Calculated properties

crystal & space group & theory & result \\
\hline
PtAgCu2 & P2/m & optB86b-vdW & conventional cell volume 56.57 Å³; number of atoms in the cell 4; volume per atom 14.14 Å³ \\
CdTe & P63/mmc & PBE & conventional cell volume (4 atoms) 140.3 Å³; volume per atom 35.07 Å³ \\
Cd4ZnSe5 & I-4 & HSE06 & conventional cell volume 554.3 Å³; number of formula units Z 2 \\
Nb2MoIr & P4/mmm & OFR2 & conventional cell volume 64.78 Å³; number of atoms in the cell 4; volume per atom 16.20 Å³ \\
chalcopyrite CdSnSb2 & - & LDA & conventional cell volume (Z = 4) 531.2 Å³ \\
Y3IrZn2 & P4/mmm & r2SCAN & conventional cell volume 129.9 Å³; number of atoms in the cell 6 \\
KBa2PtO6 & P4/mmm & r2SCAN & conventional cell volume (10 atoms) 155.0 Å³ \\
Ta5Al2C3 & R-3m & PET-OMat-S (machine-learned potential) & conventional cell volume (hexagonal axes, Z = 3) 416.5 Å³; volume per atom 13.88 Å³ \\
NiGaSn & F-43m & rSCAN & conventional cell volume 205.9 Å³; number of atoms in the cell 12 \\
V3MnRh4 & Pmc21 & r2SCAN & conventional cell volume (Z = 2) 217.9 Å³ \\
NaMg2AlTe4 & I-42m & r2SCAN+D4 & conventional cell volume (Z = 2) 535.4 Å³; volume per atom 33.46 Å³ \\
CsSn & C2/c & r2SCAN & conventional cell volume 1580 Å³; number of formula units Z 16 \\